Au3F8 in P2_1/c by r2SCAN+rVV10 => depth of the monolayer conduction band minimum below the vacuum level 6.91 eV, net moment μ_net of the free-standing layer 1 μB per formula unit, layer height h from lowest to highest nucleus 2.60 angstrom, interlayer spacing in the crystal 3.79 angstrom, shortest interatomic distance between layers 2.62 angstrom